[AM05] NaB15 (Imma): formation energy = -0.03 eV per atom